Computed values

[DFT-LDA] cubic perovskite calcium zirconium trioxide: conventional cell volume (Z = 1) = 66.40 Å³
[HISS] Sn5C in P-6m2: conventional cell volume = 333.1 Å³, number of formula units Z = 2, volume per atom = 27.76 Å³
[DFT (PBEsol)] HfTi5Fe4Ni2 in I4/mmm: conventional cell volume (24 atoms) = 313.7 Å³, volume per atom = 13.07 Å³
[r2SCAN+D3(BJ)] SiGe3S8 in I-42m: conventional cell volume = 524.2 Å³, number of formula units Z = 2
[EAM (force field)] MoCo3Ni4 in I4/mmm: conventional cell volume = 183.7 Å³, number of formula units Z = 2
[r2SCAN meta-GGA] Zr5Cd2B8Bi in P3m1: conventional cell volume = 221.3 Å³, number of formula units Z = 1
[DFT (PBE)] GaIn2Sb3 in Imm2: conventional cell volume (12 atoms) = 411.0 Å³
[BEEF-vdW] NiPS in P3m1: conventional cell volume (3 atoms) = 47.40 Å³
[DFT (PBEsol)] cadmium carbodiimide in R-3m: conventional cell volume (hexagonal axes) = 157.3 Å³, number of formula units Z = 3
[revPBE] Cd2HfSiO6 in Cm: conventional cell volume (Z = 2) = 233.8 Å³
[r2SCAN+rVV10] TlCu2InSe4 in I-4: conventional cell volume (16 atoms) = 395.8 Å³
[HSE06 hybrid DFT] PbMn13SeS13 in P1: conventional cell volume = 517.2 Å³, number of atoms in the cell = 28
[DFT (PBEsol)] ZnCd2O3 in P-3m1: conventional cell volume (6 atoms) = 71.13 Å³, volume per atom = 11.85 Å³
[r2SCAN meta-GGA] ZrLi2K2S4 in C2/m: conventional cell volume (18 atoms) = 388.6 Å³
[DFT (PBE)] W3NbC4 in P4/mmm: conventional cell volume = 85.12 Å³, number of atoms in the cell = 8
[HSE06 hybrid DFT] Al2Si2S5O in Cm: conventional cell volume (20 atoms) = 350.0 Å³
[r2SCAN meta-GGA] niobium monoarsenide in I4_1md: conventional cell volume (8 atoms) = 140.6 Å³, volume per atom = 17.58 Å³
[DFT (PBEsol)] MgCo2O4 in Fd-3m: conventional cell volume (Z = 8) = 529.7 Å³, volume per atom = 9.460 Å³
[r2SCAN meta-GGA] Al3B4 in Immm: conventional cell volume = 130.8 Å³, number of formula units Z = 2
[optPBE-vdW] MgCaGe in P4/nmm: conventional cell volume = 143.2 Å³, number of formula units Z = 2
[r2SCAN meta-GGA] VZr4C3N2 in R-3m: conventional cell volume (hexagonal axes) = 355.5 Å³, number of formula units Z = 3
[r2SCAN+rVV10] Tl2Pm3Ca3ON in P4mm: conventional cell volume (10 atoms) = 235.2 Å³, volume per atom = 23.52 Å³
[vdW-DF2] RhIr2Te8 in P-1: conventional cell volume (11 atoms) = 325.6 Å³
[r2SCAN meta-GGA] SnBa3S4 in Pmm2: conventional cell volume (8 atoms) = 251.2 Å³
[r2SCAN meta-GGA] AgNi2Zr2 in P4/mbm: conventional cell volume = 164.6 Å³, number of formula units Z = 2
[rigid-ion Morse (force field)] TiZr2GeO8 in Imm2: conventional cell volume = 274.5 Å³, number of formula units Z = 2
[DFT (PBE)] Au5RbCs4 in I4/m: conventional cell volume = 1001 Å³, number of formula units Z = 2
[HSE06 hybrid DFT] SnTi2LaC in P4/mmm: conventional cell volume = 101.6 Å³, number of atoms in the cell = 5
[SevenNet-l3i5 (machine-learned potential)] violarite (FeNi2S4) in Fd-3m: conventional cell volume = 824.5 Å³, number of atoms in the cell = 56, volume per atom = 14.72 Å³
[HSE06 hybrid DFT] In7Ga24SbO48 in P1: conventional cell volume (80 atoms) = 918.4 Å³
[BLYP+D3] NaLiZnS2 in P3m1: conventional cell volume (5 atoms) = 90.89 Å³
[PET-MAD-S 1.6+D3(BJ) (machine-learned potential)] Hg5S3Se2 in R3m: conventional cell volume (hexagonal axes) = 812.5 Å³, number of formula units Z = 3